Calculated properties

| Crystal | Symmetry | Functional | Unit cell volume (Z = 4) [Å³] | Volume per atom [Å³] |
|---|---|---|---|---|
| NiH | Fm-3m | PBE | 51.60 | 6.450 |